Computed values

[r²SCAN] ScPtAs (Pnma): conventional cell volume (Z = 4) = 204.7 Å³
[PBEsol] Fe13Ni3 (P4/mmm): conventional cell volume = 176.6 Å³, number of atoms in the cell = 16, volume per atom = 11.04 Å³
[PBE] In2GaS3 (Immm): conventional cell volume = 262.1 Å³, number of formula units Z = 2
[PBE] tetragonal Mn2RhSn (I-4m2): conventional cell volume = 121.6 Å³, number of formula units Z = 2
[HSE06] CaCu2GeSe4 (I-4): conventional cell volume = 397.9 Å³, number of atoms in the cell = 16
[PBEsol] Hf3ZrPd2 (P4mm): conventional cell volume = 113.8 Å³, number of formula units Z = 1
[MS2] PtTe (R-3m): conventional cell volume (hexagonal axes) = 269.3 Å³, number of atoms in the cell = 12, volume per atom = 22.44 Å³
[MACE-MPA-0 (machine-learned potential)] VSi (P213): conventional cell volume (8 atoms) = 106.1 Å³
[HSE06] cubic HfO2 (Fm-3m): conventional cell volume = 129.3 Å³, number of atoms in the cell = 12, volume per atom = 10.77 Å³
[HSE06] Ti2MnIr2NiAl2 (P-4m2): conventional cell volume (Z = 1) = 106.3 Å³
[rev-vdW-DF2] SnMgS2 (P4mm): conventional cell volume (Z = 1) = 97.71 Å³, volume per atom = 24.43 Å³
[r2SCAN+rVV10] SrCu2TiS4 (Ama2): conventional cell volume = 665.9 Å³, number of formula units Z = 4, volume per atom = 20.81 Å³
[r²SCAN] AgMg2AlTe4 (Pmn21): conventional cell volume = 517.1 Å³, number of formula units Z = 2
[r2SCAN+rVV10] SnB2O3F2 (P31m): conventional cell volume (Z = 1) = 81.76 Å³
[PET-OMat-S (machine-learned potential)] Ti5SnN6 (C2/m): conventional cell volume (24 atoms) = 244.3 Å³, volume per atom = 10.18 Å³
[MACE-MPA-0 (machine-learned potential)] GaN (R3m): conventional cell volume (hexagonal axes) = 350.3 Å³, number of atoms in the cell = 30, volume per atom = 11.68 Å³